Computed values

Compound  Space group  Functional  Result
monoclinic Ag2Au4In3  C2/m  r²SCAN  avg. Bader vol. (Ag) 19.1 Å^3; avg. Bader vol. (Au) 22.2 Å^3; avg. Bader vol. (In) 17.7 Å^3
MnZr4Te8  C2/m  r2SCAN+rVV10  avg. Bader vol. (Mn) 13.3 Å^3; avg. Bader vol. (Zr) 15.3 Å^3; avg. Bader vol. (Te) 37.0 Å^3
orthorhombic As2Cs2LiLu  Ibam  r2SCAN+rVV10  avg. Bader vol. (Cs) 39.2 Å^3; avg. Bader vol. (Li) 4.3 Å^3; avg. Bader vol. (Lu) 17.3 Å^3; avg. Bader vol. (As) 46.2 Å^3
tetragonal B2CoFe2  P4/mbm  r²SCAN  avg. Bader vol. (Fe) 8.9 Å^3; avg. Bader vol. (Co) 9.9 Å^3; avg. Bader vol. (B) 7.8 Å^3
orthorhombic AlMg2Pd3  Cmmm  r²SCAN  avg. Bader vol. (Mg) 5.5 Å^3; avg. Bader vol. (Pd) 24.4 Å^3; avg. Bader vol. (Al) 7.2 Å^3
orthorhombic Ba3NaO20Si6Y3  Ama2  r²SCAN  avg. Bader vol. (Na) 9.4 Å^3; avg. Bader vol. (Ba) 24.6 Å^3; avg. Bader vol. (Y) 12.4 Å^3; avg. Bader vol. (Si) 2.8 Å^3; avg. Bader vol. (O) 16.7 Å^3
ludwigite-type AlBNi2O5  -  r2SCAN+U  avg. Bader vol. (Ni) 8.5 Å^3; avg. Bader vol. (Al) 3.3 Å^3; avg. Bader vol. (B) 1.5 Å^3; avg. Bader vol. (O) 11.7 Å^3
monoclinic BaLiO5Pu  C2/c  r2SCAN+U  avg. Bader vol. (Li) 3.5 Å^3; avg. Bader vol. (Ba) 25.6 Å^3; avg. Bader vol. (Pu) 13.0 Å^3; avg. Bader vol. (O) 17.0 Å^3
rhombohedral GeS3Y4  R-3m  r²SCAN  avg. Bader vol. (Y) 15.6 Å^3; avg. Bader vol. (Ge) 32.4 Å^3; avg. Bader vol. (S) 28.1 Å^3
orthorhombic IIn3Te3  Pnma  r2SCAN+rVV10  avg. Bader vol. (In) 25.1 Å^3; avg. Bader vol. (Te) 43.5 Å^3; avg. Bader vol. (I) 49.1 Å^3
Sr6Au5  Immm  r²SCAN  avg. Bader vol. (Sr) 21.5 Å^3; avg. Bader vol. (Au) 40.5 Å^3
monoclinic BiCaGaO5  C2/c  r²SCAN  avg. Bader vol. (Ca) 12.7 Å^3; avg. Bader vol. (Bi) 12.3 Å^3; avg. Bader vol. (Ga) 9.0 Å^3; avg. Bader vol. (O) 15.1 Å^3
monoclinic FePW  P2_1/m  r²SCAN  avg. Bader vol. (W) 13.3 Å^3; avg. Bader vol. (Fe) 9.6 Å^3; avg. Bader vol. (P) 13.0 Å^3
TiNiPdZn  I-4m2  r²SCAN  avg. Bader vol. (Ti) 9.7 Å^3; avg. Bader vol. (Ni) 13.7 Å^3; avg. Bader vol. (Pd) 17.8 Å^3; avg. Bader vol. (Zn) 12.5 Å^3
orthorhombic BaCaSn3  Cmce  r²SCAN  avg. Bader vol. (Ba) 30.9 Å^3; avg. Bader vol. (Ca) 15.7 Å^3; avg. Bader vol. (Sn) 39.8 Å^3
Sr5As4  Cmce  r2SCAN+rVV10  avg. Bader vol. (Sr) 20.6 Å^3; avg. Bader vol. (As) 40.7 Å^3